DFT results

Cu2Au4Ge (space group Cmmm); r2SCAN; plasma frequency: 5.76 eV; r.m.s. Fermi speed: 8.14 ×10⁵ m/s; resistivity–mean free path product (ρλ): 12.7 ×10⁻¹⁶ Ω m²; lowest Drude plasma frequency: 4.70 eV; largest principal plasma frequency: 6.31 eV; ρλ along the most favorable axis: 10.2 ×10⁻¹⁶ Ω m²
Ni3Sb5Te (space group P2/m); r2SCAN; plasma frequency: 3.89 eV; r.m.s. Fermi speed: 5.57 ×10⁵ m/s; resistivity–mean free path product (ρλ): 19.1 ×10⁻¹⁶ Ω m²; lowest Drude plasma frequency: 3.48 eV; largest principal plasma frequency: 4.45 eV; ρλ along the most favorable axis: 14.9 ×10⁻¹⁶ Ω m²
TaMnCo (space group Imma); r2SCAN; plasma frequency: 2.98 eV; r.m.s. Fermi speed: 2.64 ×10⁵ m/s; resistivity–mean free path product (ρλ): 15.7 ×10⁻¹⁶ Ω m²; lowest Drude plasma frequency: 2.81 eV; largest principal plasma frequency: 3.14 eV; ρλ along the most favorable axis: 14.2 ×10⁻¹⁶ Ω m²
RhCu (space group Pmmn); r2SCAN; plasma frequency: 5.08 eV; r.m.s. Fermi speed: 3.47 ×10⁵ m/s; resistivity–mean free path product (ρλ): 7.39 ×10⁻¹⁶ Ω m²; lowest Drude plasma frequency: 4.27 eV; largest principal plasma frequency: 6.04 eV; ρλ along the most favorable axis: 5.96 ×10⁻¹⁶ Ω m²